Simulation summary

Q: What does r²SCAN give for ErTi3N4 (erbium titanium nitride) (space group P63/mmc) (remark: another spin order may be lower)?
A: The magnetic moment is 2.84 μB per formula unit.

Task: estimate the optB86b-vdW result for AlS (space group P63/mmc).
Answer: magnetic moment 0.00 μB per formula unit

Q: What does r²SCAN give for Ni2Ge (space group P4/nmm)?
A: The magnetic moment is 0.00 μB per formula unit.

Task: estimate the DFT-LDA result for NiFe (space group R-3m).
Answer: magnetic moment 3.05 μB per formula unit

Q: What does r²SCAN+U give for CoPd2Cl6 (cobalt palladium chloride) (space group P-31m)?
A: The magnetic moment is 0.00 μB per formula unit.

Q: What does GGA-PBE give for LiCuSn intermetallic (space group P63/mmc)?
A: The magnetic moment is 0.00 μB per formula unit.

Q: What does r²SCAN give for Cu6GeWS8 (space group F-43m)?
A: The magnetic moment is 0.00 μB per formula unit.

Q: What does r²SCAN give for V2SnC MAX phase (remark: the magnetic order is undecided)?
A: The magnetic moment is 0.00 μB per formula unit.

Task: estimate the GGA-PBEsol result for La3FeO6 (lanthanum iron oxide) (space group Cmc21).
Answer: magnetic moment 5.00 μB per formula unit

Task: estimate the r²SCAN result for Sr3Sb2O6 (space group R-3).
Answer: magnetic moment 0.00 μB per formula unit

Task: estimate the r²SCAN+U result for Mn3InO5 (manganese indium oxide) (space group R3m).
Answer: magnetic moment 0.00 μB per formula unit

Task: estimate the GGA-PBE result for Sc2NH (space group R-3m).
Answer: magnetic moment 0.00 μB per formula unit

Q: What does r²SCAN+U give for Ba4La8Zn3SnO20 (space group P2)?
A: The magnetic moment is 0.00 μB per formula unit.

Task: estimate the r²SCAN result for Fe4Rh4Pt5 (space group I4/m).
Answer: magnetic moment 18.27 μB per formula unit

Task: estimate the r²SCAN result for NpAu2Si2 (space group I4/mmm) (remark: other calculations of this phase find no net moment).
Answer: magnetic moment 3.98 μB per formula unit

Task: estimate the DFT-LDA result for TiGaAlGe (space group P4/nmm).
Answer: magnetic moment 0.00 μB per formula unit

Task: estimate the r²SCAN result for VCoNi5 intermetallic (space group Cm) (remark: the magnetic order is undecided).
Answer: magnetic moment 3.80 μB per formula unit

Q: What does r²SCAN give for PdHg4 (space group Im-3m)?
A: The magnetic moment is 0.00 μB per formula unit.

Q: What does revTPSS give for YHg intermetallic (space group Pm-3m)?
A: The magnetic moment is 0.00 μB per formula unit.

Task: estimate the r²SCAN+rVV10 result for CoO2 (space group R-3m) (remark: other calculations of this phase find no net moment).
Answer: magnetic moment 1.00 μB per formula unit

Q: What does r²SCAN+rVV10 give for Cs2PbGe (space group I41cd)?
A: The magnetic moment is 0.00 μB per formula unit.

Task: estimate the r²SCAN result for TaRhZn (space group P4/nmm).
Answer: magnetic moment 0.00 μB per formula unit

Task: estimate the PBE+U result for Na3V3O8 (sodium vanadium oxide) (space group P-3m1).
Answer: magnetic moment 0.00 μB per formula unit

Task: estimate the r²SCAN+rVV10 result for AlTeBr7 (space group Pc).
Answer: magnetic moment 0.00 μB per formula unit